Calculated properties

At the optPBE-vdW level, Cu2SrSe2 (I4/mmm) shows a unit-cell volume (10 atoms) of 208.5 Å³ and a volume per atom of 20.85 Å³.
According to r2SCANh, Ni2K2Si2O7 (P-31m) has a unit-cell volume (13 atoms) of 143.9 Å³.
At the HSE06 hybrid DFT level, Zn2Si2SbAs3 (C2) shows a unit-cell volume of 368.8 Å³ and a number of formula units Z of 2.
According to GGA-PBEsol, CuNiHo2Sb2 (P-4m2) has a unit-cell volume of 123.9 Å³ and a number of formula units Z of 1.
According to HSE12s, Co3IrGe4 (C2/m) has a unit-cell volume of 217.5 Å³ and a number of atoms in the cell of 16.
At the HSE06 hybrid DFT level, Mo6AlSn (Pm-3) shows a unit-cell volume (8 atoms) of 125.3 Å³.
According to r2SCAN meta-GGA, HgBaGe2O6 (P2_1/c) has a unit-cell volume (Z = 6) of 1039 Å³.
At the GGA-PBEsol level, Pb3HgNa4Li8 (Pm-3m) shows a unit-cell volume (Z = 1) of 334.3 Å³.